Computed values

According to r2SCAN+rVV10, Be2TeSe [I-42d, no. 122] has a density of 4.75 g/cc, a ΔE vs. competing phases of 27 meV/atom and a crystal binding energy relative to isolated atoms of 3.92 eV atom⁻¹. At the r2SCAN level, Sc3Bi2Te [P63/mmc] shows a density of 7.06 g/cc, a ΔE vs. competing phases of 11 meV/atom, a crystal binding energy relative to isolated atoms of 4.17 eV atom⁻¹ and an electronic DOS g(E_F) of 0.50 per eV per atom. At the r2SCAN level, SrPdAuSn2 [I-4m2, no. 119] shows a density of 8.47 g/cc. At the r2SCAN level, Ta4CN3 [P-6m2] shows a density of 14.77 g/cc, a ΔE vs. competing phases of 106 meV/atom, a crystal binding energy relative to isolated atoms of 7.81 eV atom⁻¹ and an electronic DOS g(E_F) of 0.31 per eV per atom. According to r2SCAN+U, AlVBO5 [P2_1/c, no. 14] has a density of 3.32 g/cc and a ΔE vs. competing phases of 35 meV/atom. At the r2SCAN level, MgZn5Se6 [P3m1, no. 156] shows a density of 4.895 g/cc, an avg. NN distance r_NN of 2.463 Å, an a of 4.030 Å, a c of 19.89 Å and a mean distance between the selenium site and the 4 closest atoms of 2.475 Å. At the r2SCAN level, Ti6O2N3 [C2/m, no. 12] shows a density of 5.29 g/cc, a ΔE vs. competing phases of 44 meV/atom, a crystal binding energy relative to isolated atoms of 6.48 eV atom⁻¹ and an electronic DOS g(E_F) of 0.50 per eV per atom. According to r2SCAN+rVV10, CaMgRb2I6 [Pm, no. 6] has a density of 4.035 g/cc, an avg. NN distance r_NN of 3.079 Å, an a of 9.180 Å, a b-axis length of 4.539 Å, a c of 9.916 Å and a ∠(a, c) of the conventional cell of 96.90 degrees. According to r2SCAN+rVV10, MgCd [Pm-3m] has a density of 5.52 g/cc, a ΔE vs. competing phases of 19 meV/atom, a crystal binding energy relative to isolated atoms of 1.65 eV atom⁻¹ and an electronic DOS g(E_F) of 0.31 per eV per atom. According to r2SCAN, SrV2O4Se2 [P-1, no. 2] has a density of 4.35 g/cc, a ΔE vs. competing phases of 106 meV/atom, a crystal binding energy relative to isolated atoms of 5.26 eV atom⁻¹ and an electronic DOS g(E_F) of 0.19 per eV per atom. According to r2SCAN+D4, Li4YP2 [R-3m, no. 166] has a density of 2.74 g/cc, a ΔE vs. competing phases of 35 meV/atom and an electronic DOS g(E_F) of 0.22 per eV per atom. According to optB86b-vdW, Ti2C [P-3m1, no. 164] has a density of 4.56 g/cc, a ΔE vs. competing phases of 60 meV/atom and an electronic DOS g(E_F) of 0.61 per eV per atom.